Computed values

When rhombohedral Al2Zn3SeS5 (R3) is calculated with r²SCAN (remark: signs depend on the cell's orientation), the ionic contribution to the clamped EO tensor element r51 is 0.32 pm/V, the ionic contribution to the clamped EO tensor element r13 is 0.17 pm/V, the ionic contribution to the clamped EO tensor element r11 is 0.32 pm/V, the ionic contribution to the clamped EO tensor element r41 is 0.12 pm/V and the ionic contribution to the clamped EO tensor element r22 is -0.05 pm/V. When hexagonal Zn3Sr4F14 (P-62m) is calculated with r²SCAN (remark: signs depend on the cell's orientation), the ionic contribution to the clamped EO tensor element r11 is -0.45 pm/V. We ran r²SCAN on Sr-åkermanite (MgSr2Si2O7) (P-42_1m) (remark: signs depend on the cell's orientation) and found that its ionic contribution to the clamped EO tensor element r41 is 0.19 pm/V and its ionic contribution to the clamped EO tensor element r63 is 0.06 pm/V. We ran r²SCAN on Ca2B2O5 (P212121) (remark: signs depend on the cell's orientation) and found that its ionic contribution to the clamped EO tensor element r52 is -0.01 pm/V, its ionic contribution to the clamped EO tensor element r63 is 0.02 pm/V and its ionic contribution to the clamped EO tensor element r41 is 0.03 pm/V. When orthorhombic TaLaCa2N4 (Pmn2_1) is calculated with r²SCAN (remark: signs depend on the cell's orientation), the ionic contribution to the clamped EO tensor element r33 is -3.20 pm/V, the ionic contribution to the clamped EO tensor element r23 is 1.71 pm/V, the ionic contribution to the clamped EO tensor element r13 is 1.58 pm/V, the ionic contribution to the clamped EO tensor element r42 is 0.41 pm/V and the ionic contribution to the clamped EO tensor element r51 is 0.36 pm/V. When ZnInAlTe3Se (P1) is calculated with r2SCAN and r2SCAN+rVV10 (remark: signs depend on the cell's orientation), the ionic contribution to the clamped EO tensor element r63 is 1.18 pm/V, the ionic contribution to the clamped EO tensor element r41 is 0.11 pm/V, the ionic contribution to the clamped EO tensor element r52 is 0.14 pm/V, the ionic contribution to the clamped EO tensor element r23 is -0.53 pm/V, the ionic contribution to the clamped EO tensor element r42 is 0.09 pm/V and the ionic contribution to the clamped EO tensor element r43 is -0.24 pm/V. When tetragonal ordered In0.5Al0.5P (P-4m2) is calculated with r²SCAN (remark: signs depend on the cell's orientation), the ionic contribution to the clamped EO tensor element r51 is -0.29 pm/V and the ionic contribution to the clamped EO tensor element r13 is -0.48 pm/V. We ran r2SCAN and r2SCAN+rVV10 on rhombohedral NbCu3Te3Se (R3m) (remark: signs depend on the cell's orientation) and found that its ionic contribution to the clamped EO tensor element r22 is 0.28 pm/V, its ionic contribution to the clamped EO tensor element r33 is -0.42 pm/V, its ionic contribution to the clamped EO tensor element r51 is 0.03 pm/V and its ionic contribution to the clamped EO tensor element r13 is 0.28 pm/V.